film of cubic NaF(100) on rhombohedral Ca2AsI(10-14); r²SCAN+rVV10; work of interfacial separation: 0.530 J/m²; smallest cross-interface atomic separation: 2.33 Å; interface dipole potential step ΔV: -1.79 eV
iron trigallide (FeGa3) [P4_2/mnm, No. 136], temperature: 300 K; r²SCAN; median mean free path of heat-carrying phonons: 57 nm; median group velocity of heat-carrying phonons: 2.7 km/s; median heat-carrier lifetime: 17 ps
thallium monofluoride (TlF) [P4/nmm, No. 129]; r²SCAN+rVV10 (remark: without LO-TO splitting); ω_max(Γ): 229 cm⁻¹
CuCrF6 [R-3, No. 148]; r²SCAN+U; bulk elastic modulus: 57 GPa